First-principles data

formula, space group, functional, remark, ΔE_hull [meV per atom], mass density [g/cm^3], SOC-corrected formation energy [eV per atom]
Mn2SnCl6, "P-31m, no. 162", r2SCAN+U+rVV10, -, 22, 3.28, -1.445
TlErF4, Cmcm, DFT (r2SCAN), 4f levels left out, 84, 6.31, -3.557